Within dielectric-dependent PBE0, the a-Al$_{0.8}$Y$_{0.2}$O$_{1.5}$/GaN interface (remark: a learned potential made the glass) is found to have a calculated insulator gap of 6.893 eV.
Within r2SCAN+rVV10, the Mo(100)–single-layer WSSe (S side down) interface is found to have a unrelaxed work of separation of 1.844 J/m², a spacing of 2.199 Å, a work function of the contact of 3.910 eV and a change of vacuum level on adding the sheet of -0.088 eV.
β-CsBiS$_{2}$ in P2$_{1}$/c, monoclinic was studied in DD-r2SCANH with spin-orbit coupling, where its excess of the least direct gap over the band gap by DD-r2SCANH equals 0.16 eV.
Within r2SCAN with spin–orbit coupling, Ba$_{5}$Sb$_{3}$F in I4/mcm, tetragonal (remark: The undoped crystal's own electrons and holes change the coefficient by 10 μV/K or more up to 10¹⁸ per cm³ at 900 K, and the second set's often at heavier doping and lower temperature too. Those values hang on the gap, and on giving electrons and holes the same relaxation time. r2SCAN usually makes a gap too narrow. HSE06 gives these bands a gap of 0.95 eV) is found to have a undoped Seebeck coefficient (a, 600 K) of 36 μV/K, a undoped Seebeck coefficient (c, 600 K) of -604 μV/K and a undoped Seebeck coefficient (c, 900 K) of -484 μV/K.
Within r2SCAN+rVV10, a ($\bar{1}$11) slab of Cs$_{7}$Zn$_{12}$GaSe$_{16}$ in P1, triclinic is found to have a surface energy of 0.37 J/m2.
Within PBEsol, Co$_{6}$PtNi in C2/m, monoclinic (-1.2% uniaxial deformation along [100]) is found to have a magnetic moment of 1.38 μB/atom.
MnCo$_{4}$ in I4/m, tetragonal was studied in r2SCAN (remark: elastically unstable), where its elastic constant (C11) equals 237 GPa, its elastic constant (C12) equals 147 GPa, its elastic constant (C13) equals 149 GPa, its elastic constant (C33) equals 222 GPa, its elastic constant (C44) equals 90.8 GPa and its elastic constant (C66) equals 83.8 GPa.
Ag2MgGeSe4 in I-4 was studied in r2SCAN+rVV10, where its elastic constant (C16) equals 0.6 GPa.
Pr(HSeO$_{3}$)(SeO$_{3}$) in Pca2$_{1}$, orthorhombic was studied in r2SCAN+rVV10, where its electron mass (along a) equals 3.5 m_e, its electron mass (along b) equals 4.2 m_e and its electron mass (along c) equals 4.4 m_e.
Within HSE06, a (110) slab of ZnAl$_{2}$Te$_{4}$ in I$\bar{4}$, tetragonal (terminated by a half layer of AlTe$_{2}$ over Te, from the bulk band edges) is found to have a surface electron affinity of 3.81 eV.
Cu$_{2}$Au$_{8}$Sn in C2/m, monoclinic was studied in r2SCAN, where its plasma frequency equals 6.28 eV, its rms Fermi velocity equals 9.68 ×10⁵ m/s, its resistivity times mean free path equals 12.7 ×10⁻¹⁶ Ω m², its lowest plasma frequency equals 6.08 eV, its highest plasma frequency equals 6.45 eV and its resistivity times mean free path along best axis equals 12.2 ×10⁻¹⁶ Ω m².
Within r2SCAN with spin–orbit coupling, Cs$_{2}$SrPbCl$_{6}$ in Fm$\bar{3}$m, cubic is found to have a valence spin splitting of 0.00 meV, a valence spin splitting coefficient α of 0.00 eV Å, a conduction spin splitting of 0.00 meV and a conduction spin splitting coefficient α of 0.00 eV Å.
CdInCrS4 in Imma was studied in r2SCAN, where its shear modulus equals 30 GPa and its Young's modulus equals 80 GPa.
CrAu$_{2}$Ni in I$\bar{4}$m2, tetragonal was studied in PBEsol, where its density equals 14.51 g/cm³, its mean distance to the nearest neighbour equals 2.704 Å, its lattice constant a equals 3.825 Å, its lattice constant c equals 7.897 Å and its mean distance from the Au site to its 12 nearest neighbours equals 2.734 Å.
Within r2SCAN, Na$_{2}$PdCl$_{4}$ in P4/ncc, tetragonal is found to have a percent change of axes for 1 percent of volume (a) of 0.32 and a percent change of axes for 1 percent of volume (c) of 0.37.
Hf$_{2}$Pd$_{9}$Sn in P4/mmm, tetragonal was studied in r2SCAN, where its states at the Fermi level per eV per atom of its element (Hf 5d) equals 0.17, its states at the Fermi level per eV per atom of its element (Pd 4d) equals 0.064, its states at the Fermi level per eV per atom of its element (Sn 5s) equals 0.024 and its states at the Fermi level per eV per atom of its element (Sn 5p) equals 0.46.